Cs₂TiCl₆ (cesium hexachlorotitanate) (Fm3̄m) was studied in PET-MAD-S 1.6 (machine-learned potential), where its unit-cell volume (Z = 4) equals 1094 Å³. IrCu₂Ti (Pmm2) was studied in r2SCAN meta-GGA, where its unit-cell volume equals 53.65 Å³, its number of atoms in the cell equals 4 and its volume per atom equals 13.41 Å³. NaCl-type ytterbium phosphide was studied in vdW-DF3-opt2, where its unit-cell volume equals 172.6 Å³ and its number of formula units Z equals 4. Within r²SCAN+rVV10, Rb2Sn2O3 (C2/c) is found to have a unit-cell volume of 632.2 Å³ and a number of formula units Z of 4.